Simulation summary

When titanium orthosilicate (I4_1/a) is calculated with r²SCAN, the volume per atom is 8.9 Å3/atom.
We ran r2SCAN with HSE06 band edges on a fluorine vacancy in silver hexafluorotitanate (P4_2/mnm) (site 4f at 0.25 0.25 0) and found that its unpaired electron number in the q = +1 state is 0.00, its unpaired electron number in the q = 0 state is 1 and its unpaired electron number in the q = -1 state is 0.00.
When a crystalline Ti3V/a-HfO2 stack is calculated with r2SCAN with HSE06 band edges (remark: a learned potential made the glass; doubtful), the p-type barrier height is 4.416 eV.
When Ca2Mg3Al (R-3m) is calculated with r²SCAN, the calculated band-gap energy is 0.00 eV.
When interstitial Li in γ-TeO2 (P212121) (in the growth that favours it most) is calculated with r2SCAN with HSE06 band edges (remark: further charges may be stable), the E_form (EF at midgap) is 0.80 eV.
We ran r²SCAN on Zn3Ga6Sn (Cmc2_1) and found that its enthalpy of formation is 0.11 eV/atom.
We ran r²SCAN on hollandite KRu4O8 and found that its ħω_p is 1.28 eV, its root-mean-square Fermi velocity is 1.45 ×10⁵ m/s, its product of resistivity and mean free path is 50.8 ×10⁻¹⁶ Ω m², its lowest Drude plasma frequency is 0.38 eV, its largest principal value of ωp is 2.16 eV and its ρλ along the most favorable axis is 18.1 ×10⁻¹⁶ Ω m².
When double perovskite NaLa2OsO6 (at 300 K) is calculated with r²SCAN, the phonon thermal conductivity (κph) is 3.2 W/(m K), the lattice thermal conductivity without isotope scattering is 3.2 W/(m K), the lattice thermal conductivity at a grain size of 100 nm is 2.2 W/(m K), the lattice thermal diffusivity is 1.3 mm²/s, the volumetric heat capacity at constant volume is 2.50 MJ/(m³ K) and the heat-capacity-weighted mean anharmonic linewidth relative to frequency (%) is 2.8.
We ran HSE06 on CsAg5Te3 (P42/mnm) and found that its calculated band-gap energy is 0.52 eV.
We ran r²SCAN on Hf2N2S (P-3m1) (at 300 K) and found that its phonon thermal conductivity (κph) is 14 W/(m K), its lattice thermal conductivity without isotope scattering is 14 W/(m K), its lattice thermal conductivity at a grain size of 100 nm is 8.5 W/(m K), its lattice thermal diffusivity is 6.1 mm²/s, its volumetric heat capacity at constant volume is 2.28 MJ/(m³ K) and its heat-capacity-weighted mean anharmonic linewidth relative to frequency (%) is 1.0.
When KTlIn2I4 (P2/m) is calculated with HSE06, the calculated band-gap energy is 2.25 eV.
We ran r2SCAN, harmonic on Cu3S2 (R-3m) and found that its frequency of the lowest-lying optic mode at the Brillouin-zone centre (r²SCAN, imaginary taken as negative) is 29 cm-1, its largest vibrational wavenumber at the Brillouin-zone centre (r2SCAN, LO shift omitted) is 334 cm-1, its r2SCAN frequency of the softest cell-doubling mode (imaginary shown as negative) is 17 cm-1, its wavenumber of the largest imaginary mode at the r²SCAN level (written as negative, 0 if absent) is 0 cm-1, its highest phonon frequency calculated with r2SCAN is 334 cm-1 and its phonon DOS centroid (r2SCAN) is 165 cm-1.